Simulation summary

crystal  space group  theory  Mg NQCC (absolute value) [MHz]  highest-frequency Mg NQR line [MHz]  V_zz(Ga) [×10²¹ V/m²]  (V_xx − V_yy)/V_zz at the Ga site  Ga NQCC (absolute value) [MHz]  highest-frequency Ga NQR line [MHz]
Sr2MgGa2  P4/mbm  DFT-r2SCAN  5.60  1.68  5.01  0.20  20.7  10.4